{"formula": "La2PdPtGe4Si2", "sg": "P4mm", "xc": "DFT-PBEsol", "volume [Å³/atom]": 19.1}